1. orthorhombic ordered Hf0.25Ti0.75O2 in No. 21: GGA-PBEsol cell volume (24 atoms) 287.0 Å³
2. orthorhombic Sm2Pt3Ga5 in No. 72: r²SCAN unit-cell volume (40 atoms) 743.2 Å³
3. ReB4 in P63/mmc: r2SCAN+rVV10 cell volume V (Z = 2) 79.80 Å³
4. PbCd2STe2 in Imm2: r²SCAN conventional cell volume (Z = 2) 423.1 Å³
5. rhombohedral SrPdSn2 in No. 166: r²SCAN unit cell volume (hexagonal axes, 12 atoms) 319.4 Å³
6. monoclinic Sn2H2Cl4 in No. 14: r2SCAN+rVV10 volume of the unit cell 393.5 Å³, number of atoms in the cell 16
7. NiCu3 in C2/m: PET-OMat-S (machine-learned potential) volume of the conventional unit cell (8 atoms) 91.67 Å³, volume per atom 11.46 Å³
8. rock-salt CdS in Fm-3m: CHGNet 0.3.0 (machine-learned potential) unit cell volume 166.7 Å³, number of atoms in the cell 8, volume per atom 20.84 Å³
9. cubic ScAl in No. 227: r²SCAN volume of the unit cell (16 atoms) 308.5 Å³
10. monoclinic Ag2Ga2Se3S in No. 5: HSE cell volume V 387.7 Å³, number of formula units Z 2
11. rhombohedral TlScSe2 in No. 166: r2SCAN+rVV10 unit cell volume (hexagonal axes, Z = 3) 307.7 Å³
12. W3MoTe2Se4S2 in P3m1: r2SCAN+rVV10 volume of the unit cell 253.3 Å³, number of formula units Z 1, volume per atom 21.11 Å³
13. Ga3NPAs in Imm2: r²SCAN cell volume V (12 atoms) 211.9 Å³, volume per atom 17.66 Å³
14. monoclinic NbV2O6 in No. 7: r2SCAN+U volume of the conventional unit cell 192.2 Å³, number of formula units Z 2
15. monoclinic InTaS2Se2 in No. 6: PBE+D3(BJ) cell volume 140.6 Å³, number of atoms in the cell 6, volume per atom 23.43 Å³
16. trigonal BaIrPtO6 in No. 149: SevenNet-0 (machine-learned potential) conventional cell volume 141.0 Å³, number of atoms in the cell 9